Calculated properties

## Y3Co4Ge4 (#71)
r2SCAN+SOC results
spin magnetisation: 0.11 T

## Mg6CdO7 (#166)
hybrid DFT (HSE06) results
volume: 10 Å³/atom

## MgRh4Zn7 (P-1)
DFT (r2SCAN) results
nearest neighbours (Rh–Zn): 2.53 Å
nearest neighbours (Mg–Zn): 2.61 Å

## CsReCl4 (Ama2)
r2SCAN+rVV10 shifted to the HSE06 gap results
refractive index at long wavelengths: 2.17
electronic permittivity: 4.73
refractive index at 589 nm: 1.83
birefringence at long wavelengths: 0.139
birefringence at 589 nm: 0.522
onset of direct absorption at 1 per μm: 1.83 eV

## HfGeS4 (Cmc21)
r2SCAN+rVV10 results
isochoric specific heat at 298 K: 0.352 J/(g K)

## RuIr2NiAl4 (#99), Cu_{Ir} (14-fold site), site fraction 1/8
MS-PBEl results
density of states within about 0.4 eV of the Fermi level: 0.299 states/eV per atom

## C3H6K2N10O4 (#2)
r2SCAN+rVV10 results
electrons per atom (filled shells, N 2p): 3.2
band centre from the valence band top (filled shells, N 2p): -4.80 eV
electrons per atom (filled shells, H 1s): 0.4
band centre from the valence band top (filled shells, H 1s): -7.32 eV

## AmTaO2N (#40)
DFT (r2SCAN) results
net moment: 0.0 μB/atom

## PdSe2O5 (#15)
r2SCAN+rVV10 results
gap slope with pressure: -39.4 meV/GPa
computed gap slope with log volume: 1.10 eV
computed least direct gap slope with log volume: 1.09 eV
hydrostatic bulk modulus: 27.9 GPa

## Rb6ZnTl6Sn6 (#148)
hybrid DFT (HSE06) results
computed band gap: 0.7 eV

## NbW3Mo (Fmm2), at 4 GPa
MS-PBEl results
density of states within about 0.2 eV of the Fermi level: 0.432 states/eV per atom

## Rb2TlInBr4 (P2/m)
r2SCAN+rVV10 results
hole mass (at 9° from [10−1]): 4.3 m_e
hole mass (along b): 4.4 m_e
hole mass (at 9° from [101]): 5.8 m_e

## Sr2La2CoRh (#38), 1:1 superlattice
DFT (r2SCAN) results
density of states within about 0.4 eV of the Fermi level: 0.954 states/eV per atom

## LaRh3Sb2 (#12)
r2SCAN, harmonic results
root-mean-square displacement of Sb along one axis at 298 K by r2SCAN: 0.0732 Å

## InSiTe3 (#162), CB electrons
r2SCAN+SOC results
remark: The undoped crystal's own electrons and holes change the coefficient by 10 μV/K or more up to 10¹⁸ per cm³ at 600 K and up to 10¹⁹ at 900 K, and the second set's often at heavier doping and lower temperature too. Those values hang on the gap, and on giving electrons and holes the same relaxation time. r2SCAN usually makes a gap too narrow. HSE06 gives these bands a gap of 0.81 eV
Seebeck coefficient at 300 K (doping 1e+18 per cm³): -477 μV/K
Seebeck coefficient at 300 K (doping 1e+19 per cm³): -281 μV/K
Seebeck coefficient at 300 K (doping 1e+20 per cm³): -109 μV/K
Seebeck coefficient at 300 K (doping 1e+21 per cm³): -31 μV/K

## Ba2ZnV2O8 (#14)
DFT (r2SCAN) results
electron Frohlich coupling: 8.80
mean longitudinal polar phonon: 41 meV

## Na2Sn3Cl8 (#12)
r2SCAN+rVV10 results
energy above hull: 81 meV/atom
cohesive energy: 3.21 eV/atom
density: 3.11 g/cm³
formation energy with spin-orbit coupling: -1.420 eV/atom

## MgGa5O8 (#216), (111) facet, half a layer of Ga termination above Mg
DFT (r2SCAN) results
work function: 3.4 eV

## NiRhIO6 (#163)
DFT (r2SCAN) results
energy of formation: -0.7 eV/atom

## BAs(111)B/InN(10-10) interface
r2SCAN+rVV10 results
work of separation: 2.77 J/m²
shortest distance across: 1.47 Å
interface dipole: 0.826 eV

## TiO2(B) (#12), +1.5% [001] uniaxial strain
GFN1-xTB (tight binding) results
energy relative to the unstrained cell: 1.400 meV/atom
uniaxial stress, positive in tension: 2.739 GPa

## MgYZn4 (#191), Mg_{i}⁰, 36 atoms per supercell
DFT (r2SCAN) results
largest shift of a host atom: 1.049 Å

## K3SmDy2S6 (C2/m)
r2SCAN+rVV10 results
mean electron mass: 0.55 m_e

## BaPdIn2 (#63)
DFT (r2SCAN) results
elastic constant (C44): 18.7 GPa
elastic constant (C55): 40.2 GPa
elastic constant (C66): 20.9 GPa